Calculated properties

| Compound | Symmetry | System | Theory | Remark | Highest phonon wavenumber at q = 0 (without LO–TO splitting) [cm⁻¹] |
|---|---|---|---|---|---|
| IrCu₃ | P-6m2, hexagonal | - | PBEsol | without LO-TO splitting | 255 |
| RbGaH₄ | F-43m, cubic | +1% biaxial strain parallel to (111), zero out-of-plane strain | r²SCAN | without LO-TO splitting | 1864 |
| GeSiO4 | I41md | +3% biaxial strain in the (001) plane | r²SCAN | without LO-TO splitting | 860 |
| TaNbIr | Fmmm, orthorhombic | - | SevenNet-l3i5 (machine-learned potential) | without LO-TO splitting | 208 |
| Ag2CuAsTe4 | I-4 | - | PET-OMAD-S (machine-learned potential) | without LO-TO splitting | 195 |
| ordered InP₀.₅As₀.₂₅Sb₀.₂₅ | P3m1, trigonal | - | PET-OMat-S (machine-learned potential) | without LO-TO splitting | 293 |
| ordered PbHf₀.₅Ti₀.₅O₃ | Imm2, orthorhombic | under 8 GPa pressure | r²SCAN | without LO-TO splitting | 853 |
| Tl₂PBi | I-42d, tetragonal | at the lattice parameters of In₂PBi | r²SCAN | without LO-TO splitting | 295 |
| NaNi₂Ga | P6₃/mmc, hexagonal | - | SevenNet-l3i5 (machine-learned potential) | without LO-TO splitting | 272 |
| La₂RhPd | Amm2, orthorhombic | - | PBEsol | doubtful: two programs disagree under PBEsol; without LO-TO splitting | 134 |
| NaSrGeNbO6 | F-43m | - | MACE-MPA-0 (machine-learned potential) | without LO-TO splitting | 811 |
| Ba₂CdTe₃ | Pnma, orthorhombic | - | r2SCAN+rVV10 | without LO-TO splitting | 162 |
| Ca3BBiO3 | P63/mmc | on the lattice of Ca3BSbO3 | r²SCAN | without LO-TO splitting | 1277 |
| ordered Hf₀.₂₅Zr₀.₇₅S₂ | R-3m, rhombohedral | - | LDA | without LO-TO splitting | 334 |
| TiPd₂ | I4/mmm, tetragonal | -1% [001] uniaxial strain | MEAM (force field) | without LO-TO splitting | 278 |
| Ag₃TeS₃F | R3m, rhombohedral | - | r²SCAN | without LO-TO splitting | 365 |
| TaW₃Mo₄ | Pmmm, orthorhombic | +1.5% biaxial strain parallel to (100), zero out-of-plane strain | PBEsol | without LO-TO splitting | 249 |
| AgZnIrF₆ | P-31c, trigonal | - | r²SCAN | without LO-TO splitting | 527 |
| CrP₂Se₆ | R3, rhombohedral | - | r2SCAN+rVV10 | without LO-TO splitting | 493 |
| ZrRhSi | Pnma, orthorhombic | - | PBEsol | without LO-TO splitting | 387 |
| TiTaWRu | P4mm, tetragonal | - | PBEsol | without LO-TO splitting | 311 |
| orthorhombic trithallium lead pentabromide | - | - | r2SCAN+rVV10 | without LO-TO splitting | 136 |
| Ga2At3 | I41/amd | - | PET-MAD-S 1.6 (machine-learned potential) | without LO-TO splitting | 124 |
| TaPd | P4/mmm, tetragonal | - | AM05 | without LO-TO splitting | 188 |